Computed values

* Ga4Te2SeS in R3m: rVV10 enthalpy of formation -0.44 eV/atom
* ZnCaSrTeO6 in Cm, #8: r²SCAN+D3(BJ)-ATM (remark: doubtful: it includes the strain energy of another functional's geometry) enthalpy of formation -2.27 eV/atom
* Al5InP6 in C222, #21: PET-MAD-S 1.6+D3(BJ) (machine-learned potential) enthalpy of formation -0.65 eV/atom
* TbNdRb2S4 in P2/m, #10: r²SCAN+rVV10 enthalpy of formation -2.15 eV/atom
* cubic CrBaO3: r2SCAN enthalpy of formation -2.58 eV/atom
* Ti2Sn2N in P-3m1: r2SCAN enthalpy of formation -0.79 eV/atom
* PtCuSe3 in C2/m, #12: r2SCAN enthalpy of formation -0.29 eV/atom
* SiI3 in Pnma: HSE06+D3 enthalpy of formation -0.38 eV/atom